Computed values

[PET-OMat-S (machine-learned potential)] Hg2SeS in C2/m: volume of the conventional unit cell = 425.5 Å³, number of formula units Z = 4